1. Ba2Cd2Au4ZnCu in No. 21, constrained to the Ba2Cd2Au4ZnAg lattice: HISS calculated bandgap 0.0 eV
2. La2Ni8Sb in Amm2: r2SCAN ⟨V_Bader⟩(La) 20.1 Å³, ⟨V_Bader⟩(Ni) 13.9 Å³, ⟨V_Bader⟩(Sb) 21.8 Å³
3. Rb3Ag2MgBr9 in P-3m1: HSE06 calculated bandgap 0.0 eV
4. Cu3Ti-type Cu3Sn, (010)-plane biaxial strain: -2.4%: PBEsol lowest optical phonon frequency at Γ (imaginary shown as negative) 97.05 cm^-1